Computed values

Crystal; Space group; System; Method; Remark; r2SCAN lattice thermal conductivity κ_lat in the b direction at 300 K from the Boltzmann transport equation with one element's mass altered [W/m·K]; r²SCAN Boltzmann transport lattice thermal conductivity κ_lat along c at 300 K with an artificial mass for one element [W/m·K]
monoclinic hafnium molybdenum antimonide (HfMoSb₄); Cm, #8; temperature: 300, mass of: Hf, mass: 96.0; Boltzmann equation in r2SCAN, with Hf's mass set to 96; without scattering by electrons; 7.20; 7.66